First-principles data

formula	space group	theory	remark	result
AlB2-type TiB₂	-	r2SCAN-L	-	unit cell volume (3 atoms) 25.58 Å³; volume per atom 8.527 Å³
InTe	Fm3̄m	MACE-MPA-0 (machine-learned potential)	-	volume of the conventional unit cell (Z = 4) 249.6 Å³
ZnHgBa₂O₄	P2	DFT (PBE)	-	unit cell volume 457.7 Å³; number of formula units Z 3; volume per atom 19.07 Å³
AgLi₃Cl₄	R3m	hybrid DFT (HSE06)	-	volume of the conventional unit cell (hexagonal axes) 533.1 Å³; number of atoms in the cell 24
AlPt₂Ti	P4/mmm	EAM (force field)	doubtful: it relaxed to a cell whose proportions differ from the given one's by over 8%	unit cell volume 62.25 Å³; number of atoms in the cell 4
Al₂ScLa	Fm3̄m	DFT-LDA	-	unit cell volume (Z = 4) 353.6 Å³
MoCaBa₂O₆	Fm3̄m	r2SCAN+rVV10	-	unit cell volume (40 atoms) 584.0 Å³
Cd4SeSPo2	Fmm2	PET-MAD-S 1.6 (machine-learned potential)	-	volume of the conventional unit cell 1032 Å³; number of atoms in the cell 32